r²SCAN+rVV10 shifted to the HSE06 gap gives AuBr$_2$GaI$_2$ [P1, #1] a static refractive index n(0) of 2.07, an electronic part of the relative permittivity (ε$_{el}$) of 4.30, an optical constant n at 589 nm of 2.16, an optical anisotropy Δn in the long-wavelength limit of 0.241, a double refraction for 589 nm light of 0.282 and a reciprocal dispersive power of 17.
r²SCAN shifted to the HSE06 gap with spin–orbit coupling gives Cl$_6$PbRb$_2$Tl$_2$ [C2/m, #12] a static refractive index n(0) of 1.87, an electronic part of the relative permittivity (ε$_{el}$) of 3.48, an optical constant n at 589 nm of 1.94, an optical anisotropy Δn in the long-wavelength limit of 0.038, a double refraction for 589 nm light of 0.056 and a reciprocal dispersive power of 16.
r²SCAN+U shifted to the HSE06 gap gives CrMgO$_5$P [C2/c, #15] a static refractive index n(0) of 1.75, an electronic part of the relative permittivity (ε$_{el}$) of 3.07, an optical constant n at 589 nm of 1.78, an optical anisotropy Δn in the long-wavelength limit of 0.137, a double refraction for 589 nm light of 0.150 and a reciprocal dispersive power of 44.
r²SCAN shifted to the HSE06 gap predicts that MgB7 [Imma] has a static refractive index n(0) of 2.91, an electronic part of the relative permittivity (ε$_{el}$) of 8.50, an optical constant n at 589 nm of 3.12, an optical anisotropy Δn in the long-wavelength limit of 0.094, a double refraction for 589 nm light of 0.144 and a threshold energy for direct absorption of 1 per micrometer of 2.76 eV.
r²SCAN+rVV10 shifted to the HSE06 gap predicts that Cl$_6$InPbPu [P$\bar{3}$1c, #163] has a static refractive index n(0) of 1.83, an electronic part of the relative permittivity (ε$_{el}$) of 3.34, an optical constant n at 589 nm of 1.87, an optical anisotropy Δn in the long-wavelength limit of 0.053, a double refraction for 589 nm light of 0.056 and a reciprocal dispersive power of 29.
r²SCAN shifted to the HSE06 gap with spin–orbit coupling predicts that F$_5$LuPb [C2/c, #15] has a static refractive index n(0) of 1.74, an electronic part of the relative permittivity (ε$_{el}$) of 3.02, an optical constant n at 589 nm of 1.76, an optical anisotropy Δn in the long-wavelength limit of 0.017, a double refraction for 589 nm light of 0.017 and a reciprocal dispersive power of 47.
r²SCAN+rVV10 shifted to the HSE06 gap gives Ra$_3$SrTe$_4$ [Cmmm, #65] a static refractive index n(0) of 2.30, an electronic part of the relative permittivity (ε$_{el}$) of 5.29, an optical constant n at 589 nm of 2.49, an optical anisotropy Δn in the long-wavelength limit of 0.004, a double refraction for 589 nm light of 0.007 and a threshold energy for direct absorption of 1 per micrometer of 2.75 eV.
r²SCAN shifted to the HSE06 gap predicts that CsRbGa2H8 [R-3m] has a static refractive index n(0) of 1.60, an electronic part of the relative permittivity (ε$_{el}$) of 2.57, an optical constant n at 589 nm of 1.63, an optical anisotropy Δn in the long-wavelength limit of 0.005, a double refraction for 589 nm light of 0.005 and a reciprocal dispersive power of 32.
r²SCAN+rVV10 shifted to the HSE06 gap predicts that K$_3$NaPa$_2$Te$_6$ [C2/m, #12] has a static refractive index n(0) of 2.26, an electronic part of the relative permittivity (ε$_{el}$) of 5.13, an optical constant n at 589 nm of 2.39, an optical anisotropy Δn in the long-wavelength limit of 0.120, a double refraction for 589 nm light of 0.160 and a threshold energy for direct absorption of 1 per micrometer of 2.54 eV.
r²SCAN shifted to the HSE06 gap predicts that F$_3$K$_3$O$_4$Ti [Cmcm, #63] has a static refractive index n(0) of 1.59, an electronic part of the relative permittivity (ε$_{el}$) of 2.52, an optical constant n at 589 nm of 1.61, an optical anisotropy Δn in the long-wavelength limit of 0.169, a double refraction for 589 nm light of 0.188 and a reciprocal dispersive power of 41.
r²SCAN+rVV10 shifted to the HSE06 gap gives Cl$_7$Ge$_2$Rb$_2$Tl [C2/m, #12] a static refractive index n(0) of 2.07, an electronic part of the relative permittivity (ε$_{el}$) of 4.29, an optical constant n at 589 nm of 2.31, an optical anisotropy Δn in the long-wavelength limit of 0.089, a double refraction for 589 nm light of 0.292 and a threshold energy for direct absorption of 1 per micrometer of 2.25 eV.
r²SCAN+rVV10 shifted to the HSE06 gap predicts that PdSeBr2 [P-1] has a static refractive index n(0) of 2.96, an electronic part of the relative permittivity (ε$_{el}$) of 8.73, an optical constant n at 589 nm of 4.01, an optical anisotropy Δn in the long-wavelength limit of 0.559, a double refraction for 589 nm light of 0.961 and a threshold energy for direct absorption of 1 per micrometer of 1.99 eV.